Calculated properties

CuRhMg<sub>5</sub> in P4/mmm
functional: TM
volume: 19 A^3/atom

P63/mmc BN(0001) on P4/nmm CaHI(001)
functional: r2SCAN+rVV10
work per unit area to separate the interface into two free surfaces: 0.26 J m⁻²
minimum atom–atom distance between film and substrate: 3.60 angstrom
potential step due to the interface dipole: -0.22 eV

Sr2LaTaO6 in P21/c
functional: r²SCAN
splitting of the top two valence bands: 0.00 eV

Nb<sub>2</sub>Ta<sub>2</sub>Ti<sub>3</sub> in C2/m
functional: r²SCAN
formation energy from the elements: 0.1 eV/atom

In<sub>3</sub>Au<sub>2</sub> in P6<sub>3</sub>/mmc
functional: r²SCAN
CIE 1976 lightness: 91
color coordinate a*: -2
CIELAB b*: 1
C* value in CIELAB color space: 2

Bi<sub>3</sub>La<sub>2</sub>Sr<sub>4</sub>O<sub>2</sub> in I4/mmm
functional: r2SCAN+rVV10
reflectance dip wavelength: 410 nm
minimum reflectance of the dip: 33 %

GaAgCa<sub>6</sub> in I4/mmm
functional: r²SCAN
EFG V<sub>zz</sub> (Ag): 0.48 ×10²¹ V/m²
(V<sub>xx</sub> − V<sub>yy</sub>)/V<sub>zz</sub> at the Ag site: 0.00
EFG V<sub>zz</sub> (Ga): 0.16 ×10²¹ V/m²
(V<sub>xx</sub> − V<sub>yy</sub>)/V<sub>zz</sub> at the Ga site: 0.00
Ga NQCC (absolute value): 0.676 MHz
highest-frequency Ga NQR line: 0.338 MHz

BaSrCu10 in Pmmm
functional: r²SCAN
unscreened free-electron (Drude) plasma energy: 4.40 eV
smallest principal Drude plasma energy ħω_p: 3.41 eV
lowest plasmon energy: 7.03 eV
−Re(ε)/Im(ε) at a wavelength of 633 nm: 0.75
absorptance averaged over the solar spectrum in the opaque limit: 31 %
visible light transmission (VLT) through a 10 nm film: 39 %

AgCu2NiCl6 in P-1
functional: r2SCAN+U
mean Bader basin volume V<sub>Bader</sub> of Ag: 18.7 Å³
mean Bader basin volume V<sub>Bader</sub> of Cu: 14.8 Å³
mean Bader basin volume V<sub>Bader</sub> of Ni: 10.2 Å³
mean Bader basin volume V<sub>Bader</sub> of Cl: 25.2 Å³

Ni<sub>2</sub>SeS in Cmm2, T/K = 300
functional: r²SCAN
phonon frequency at 50% of cumulative κ<sub>lat</sub> (grain size 100 nm): 44 cm-1
phonon frequency at 90% of cumulative κ<sub>lat</sub> (grain size 100 nm): 77 cm-1

Sr2CdO3 in Immm
functional: r²SCAN
formation energy from the elements: -2.3 eV/atom

SnTiMnO<sub>6</sub> in P4<sub>2</sub>nm
functional: r2SCAN with spin–orbit coupling
magnetocrystalline anisotropy constant: -0.094 MJ/m³
magnetic anisotropy energy (MAE): -0.056 meV per magnetic atom